With PET-OMAD-S (machine-learned potential), we obtain for Al7As2Sb5 (space group R3m, #160) (uniaxial strain ∥ [11-20]: -1%) a lowest optical phonon frequency at Γ (imaginary shown as negative) of 30.47 cm^-1. Calculations on CaHe2TiF6 (space group Fm-3m, #225) (in the CaHe2ZrF6 lattice) with GGA-PBEsol yield a low-frequency dielectric constant of 10.